First-principles data

Within r2SCAN, RbZn4SbO7 in P63mc is found to have a rubidium 4p occupation number per atom of 6.0, a mean energy of the filled rubidium 4p states measured from the valence band edge of -8.86 eV, a zinc 3d occupation number per atom of 9.9, a mean energy of the filled zinc 3d states measured from the valence band edge of -4.40 eV, an antimony 5s occupation number per atom of 0.7 and a mean energy of the filled antimony 5s states measured from the valence band edge of -8.28 eV.
Within r2SCAN, BaAg4In6 in P-6m2 is found to have a V_zz(Ba) of -2.87 ×10²¹ V/m², a barium electric field gradient (EFG) asymmetry parameter of 0.00, an absolute value of the nuclear quadrupole coupling constant of barium of 16.4 MHz and a frequency of the uppermost Ba NQR line of 8.19 MHz.
Within r2SCAN, Y4SiCSb in Cmcm is found to have a C_abs/V of a small sphere in water (400–700 nm) of 14 μm²/μm³ and a C_abs/V of a small sphere in water (700–1350 nm) of 7.8 μm²/μm³.
TmY15O24 in C2 was studied in HSE06 (remark: 4f levels left out), where its computed E_gap equals 5.65 eV.
K3SbO4 in Imm2 was studied in SevenNet-l3i5+D3(BJ) (machine-learned potential), where its ΔH_f equals -1.59 eV per atom.
Mobile electrons in CuC4ONH7Cl in C2/m was studied in r2SCAN+SOC, where its S (300 K, doping 1e+18 cm⁻³) equals -675 uV/K, its S (300 K, doping 1e+19 cm⁻³) equals -477 uV/K, its S (300 K, doping 1e+20 cm⁻³) equals -282 uV/K and its S (300 K, doping 1e+21 cm⁻³) equals -109 uV/K.
CaTl2Te4 in Cccm was studied in r2SCAN, where its mass per unit volume equals 6.426 g/cm^3, its ⟨d_NN⟩ equals 2.945 Å, its lattice parameter along the a axis equals 7.321 Å, its b-axis lattice constant equals 11.56 Å, its length of lattice vector c equals 11.71 Å and its ⟨d_NN⟩ (Tl site, 4-fold coordination) equals 2.918 Å.
Within r2SCAN+rVV10, RePOCl8 in Pnma is found to have an energy above hull (E_hull) of 0.0 meV/atom, an E_coh of 3.33 eV per atom, a mass per unit volume of 3.16 g/cm^3 and a formation energy E_f calculated with spin–orbit coupling (SOC) of -1.062 eV per atom.
Ta2CSe2(0001) surface in P-3m1 was studied in r2SCAN+D4, where its surface energy equals 0.16 J/m².
Within r2SCAN, La2MgCo in C2/m is found to have a distance between the nearest lanthanum and cobalt atoms of 2.68 Å and a distance between the nearest magnesium and cobalt atoms of 2.78 Å.
Ba2Pt4Ga3Sb in C222 was studied in r2SCAN+SOC, where its near-Fermi-level density of states (DOS, window half-width ≈ 0.4 eV) equals 0.402 states/eV per atom.
Cs2TlTiOF5 in I4mm was studied in r2SCAN, where its mean Bader charge on cesium atoms equals 0.91 e, its mean Bader charge on thallium atoms equals 0.86 e, its mean Bader charge on titanium atoms equals 2.39 e, its mean Bader charge on oxygen atoms equals -1.10 e and its mean Bader charge on fluorine atoms equals -0.80 e.
Within r2SCAN, a complex of substitutional N on the O site and interstitial H (N_O–H_i) in InGaZnO4 (indium gallium zinc oxide) in P2/m (alloy with ordered site occupancy) (remark: N_O–H_i(+5) may not be converged) is found to have a (0/+5) thermodynamic transition level above the valence band edge of -0.34 eV.
CsGeTaS5(100) surface in P-1 (slab thickness = 13.2 Å) was studied in HSE12 (remark: doubtful: it includes the strain energy of another functional's geometry), where its surface energy equals 0.20 J/m².
ordered LuSe0.8S0.2 in I4/mmm ((001) in-plane biaxial strain of -3%) was studied in HSE06, where its computed E_gap equals 0.00 eV.
c-diindium trioxide was studied in r2SCAN+D4, where its one-third of the trace of the high-frequency dielectric tensor equals 4.318, its directionally averaged long-wavelength refractive index equals 2.078 and its optical anisotropy Δn (n_e − n_o) equals 0.000. When In2O3 (Ia-3) is measured, the electronic permittivity is 4.6 (bixbyite) and the refractive index is 1.95 (at 1250 nm).